First-principles data

With PBE+U, we obtain for tetragonal F6 La1 Mn1 in P4$_2$/mcm a unit-cell volume (Z = 2) of 221.8 Å³.
With MACE-MPA-0 (machine-learned potential), we obtain for tetragonal Co2 Pd1 Si2 in P4/mbm a volume of the unit cell (10 atoms) of 116.6 Å³ and a volume per atom of 11.66 Å³.
Calculations on cubic Ga1 Mn3 in Pm$\bar{3}$n with DFT-PBEsol yield a cell volume V of 88.69 Å³ and a number of atoms in the cell of 8.
With DFT-r2SCAN, we obtain for cubic Au1 Hg1 in Pm$\bar{3}$m a cell volume of 39.26 Å³ and a number of formula units Z of 1.